crystal; space group; case; method; remark; result; lab value
La8AgSn2; C2/m; -; BEEF-vdW; doubtful: it includes the strain energy of another functional's geometry; heat of formation -0.3 eV atom⁻¹; -
CoLaN3; P-1; -; r²SCAN shifted to the HSE06 gap; -; "refractive index at 589 nm for light polarized at 42° to b 2.85; index of refraction at 32° to the a-axis for a wavelength of 589 nm 3.19; index of refraction at 589 nm for light polarized 36° from the c-axis 4.83"; -
GdRbSeS; P2/m; -; DFT (PBEsol); -; "v_t (polycrystal) 2.200 km s⁻¹; θ_D from the mean sound velocity 237.5 K"; -
BiSr2Ba2SbO; I4mm; -; r²SCAN+rVV10 and r²SCAN; -; "wavenumber of the most intense Raman band 88 cm^-1; area % of the strongest Raman peak 31; differential Raman cross section per unit volume of the strongest line 600 ×10⁻⁹ per cm per sr; Raman efficiency (total) 2000 ×10⁻⁹ per cm per sr; average high-frequency dielectric constant ε_∞ 8.04"; -
IrCo2; P6/mmm; -; DFT (r2SCAN); -; "average Bader volume of Co 10.0 Å³; average Bader volume of Ir 16.7 Å³"; -
Ti2FePtSb2; I-42d; -; DFT (r2SCAN); -; "mean onsite force constant of the titanium atoms 162 N/m; mean onsite force constant of the iron atoms 201 N/m; mean onsite force constant of the platinum atoms 208 N/m; mean onsite force constant of the antimony atoms 208 N/m"; -
IrLaRa2O6; Fm-3m; -; DFT (r2SCAN); -; mean Ir spin magnetic moment including the spin polarization it induces 1.98 μ_B; -
orthorhombic perovskite scandium aluminate; -; -; DFT (r2SCAN); -; "crystallographic density D_x 4.29 g/cm³; energy relative to competing phases 15 meV per atom; cohesive energy (E_coh) 6.80 eV atom⁻¹"; density 4.28 g/cm³ (perovskite)
Fe3CaO5; Cmcm; -; hybrid DFT (HSE06); -; calculated E_gap 0.5 eV; -
Al-terminated Ta2AlC(0001) (211 MAX type) covered by Al(001); -; -; r²SCAN+rVV10; -; interlayer distance at the interface 2.19 Å; -
ZnC2O4·4H2O; P3121; -; r²SCAN+rVV10; -; "single-crystal elastic constant C11 32.4 GPa; single-crystal elastic constant C12 18.4 GPa; single-crystal elastic constant C13 14.5 GPa; single-crystal elastic constant C33 24.9 GPa; single-crystal elastic constant C44 3.9 GPa; single-crystal elastic constant C14 1.3 GPa"; -
(103)-oriented Ni2PrGe2 surface; I4/mmm; spin polarization neglected; DFT (r2SCAN); -; surface energy per unit area 1.1 J/m2; -